Simulation summary

| compound | symmetry | method | remark | result |
|---|---|---|---|---|
| Mn₄NiAuN₂ | P6̄m2 | r2SCAN | other calculations of this phase find no net moment | net magnetic moment per f.u. 12.96 μ_B |
| TiTa₂Si₆ | Cmcm | r2SCAN+rVV10 | - | total spin moment 0.00 μB per formula unit |
| FePb | Cmmm | LDA | another spin order may be lower | total spin moment per formula unit 2.54 μB |
| CrTeS | R-3m | r2SCAN+rVV10 | - | total magnetic moment 2.5 μB per formula unit |
| LuSc₂ | Cmcm | r2SCAN+rVV10 | - | magnetic moment 1.94 μB/formula unit |
| B20 manganese monosilicide | - | AM05 | - | total magnetic moment 0.9 μB per formula unit |
| Hf3ZrC4 | Pm-3m | r2SCAN | - | net moment per formula unit 0.00 μB |
| perovskite strontium cobaltite | - | r2SCAN | - | magnetic moment 2.83 μB/formula unit |
| La12AgTa3O28 | P2/m | r2SCANh | - | magnetic moment 0.00 μB/formula unit |
| 9R-barium metasilicate | - | r2SCAN | - | magnetic moment per formula unit 0.00 μB |
| iron platinum (FePt) | P4/nmm | TM | - | total moment μ_tot 3.15 μB per formula unit |
| Sc₈NiGa₃ | P6₃mc | r2SCAN | - | magnetic moment per formula unit 0.00 μB |
| TaAu2 | P6/mmm | r2SCAN | - | magnetic moment 0.00 μB per formula unit |
| KGd(CO3)2 | P3m1 | r2SCAN | - | net magnetic moment 0.00 μB/formula unit |
| V₅Fe₃ | P4/mmm | r2SCAN | - | net moment per formula unit 0.87 μB |
| Sc3ZrC3O | Pmmm | r2SCAN | - | magnetic moment per formula unit 0.00 μB |
| NaFe₂Sb₂ | I4/mmm | PBEsol | another spin order may be lower | total magnetic moment per formula unit 4.09 μB |
| SmCo₂Ge₂ | I4/mmm | HISS | other calculations of this phase find no net moment | magnetic moment 5.97 μB/formula unit |
| HTT La₂NiO₄ | - | r2SCAN | - | magnetic moment 0.00 μB per formula unit |
| NiPt3 | I4/mmm | PBEsol | - | magnetic moment 1.0 μB per formula unit |
| BaMg(CO3)2 | R-3m | r2SCAN+rVV10 | - | magnetic moment 0.00 μB per formula unit |
| ZnNi₂O₄ spinel | - | WC | - | total moment μ_tot 1.99 μB per formula unit |
| Ni₂ScSbO₆ | R3 | r2SCAN | - | magnetic moment per formula unit 0.00 μB |
| ZnSiAsP | Cc | r2SCAN | - | total moment μ_tot 0.00 μB per formula unit |